According to HSE, lanthanum dimolybdate (P1, no. 1) has a theoretical energy gap of 4.15 eV. At the HSE level, RbCaZnBr₅ (C2/c, no. 15) shows a theoretical minimum direct energy gap of 5.10 eV, a theoretical SOC-corrected band gap of 4.96 eV and a theoretical smallest same-k valence-to-conduction gap with SOC of 4.96 eV. At the r²SCAN level, NiRh₅ (Pmmm, no. 47) shows a ⟨q_Bader⟩(Ni) of 0.23 e and a ⟨q_Bader⟩(Rh) of -0.05 e. At the r²SCAN level, Hf₃Cu (Pm3̄n, no. 223) shows a lightness (L*) of 85, a CIELAB a* of -2, a b* coordinate in CIELAB colour space of 7 and a chroma in the CIE L*a*b* colour space of 7. According to r2SCAN+SOC, holes in the valence band of rhombohedral antimony(III) selenide (remark: The undoped crystal's own electrons and holes change the coefficient by 10 μV/K or more up to 10¹⁸ per cm³ at 300 K, up to 10¹⁹ at 600 K and up to 10²⁰ at 900 K, and the second set's often at heavier doping and lower temperature too. Those values hang on the gap, and on giving electrons and holes the same relaxation time. r2SCAN usually makes a gap too narrow. HSE06 gives these bands a gap of 0.19 eV) has a Seebeck coefficient α for a doping density of 1e+18/cm³ at 900 K of 33 μV/K, a Seebeck coefficient α for a doping density of 1e+19/cm³ at 900 K of 133 μV/K, a Seebeck coefficient α for a doping density of 1e+20/cm³ at 900 K of 253 μV/K and a Seebeck coefficient α for a doping density of 1e+21/cm³ at 900 K of 110 μV/K. At the r²SCAN level, Pt₂ZrGe (Cmcm, no. 63) shows a mean imaginary part of the interband dielectric function from 800 to 2500 nm of 17. At the r²SCAN level, LaRhSn (P6̄2m, no. 189) shows an atomic volume of 23.0 A^3/atom. At the r²SCAN level, Ti₆Ga₅Al (C2/m, no. 12) shows an imaginary part of the dielectric constant due to interband transitions at 0.5 eV of 28, an imaginary part of the dielectric constant due to interband transitions at 0.75 eV of 20, an imaginary part of the dielectric constant due to interband transitions at 1 eV of 19, an imaginary part of the dielectric constant due to interband transitions at 1.25 eV of 21, an imaginary part of the dielectric constant due to interband transitions at 1.5 eV of 20 and an imaginary part of the dielectric constant due to interband transitions at 2 eV of 17.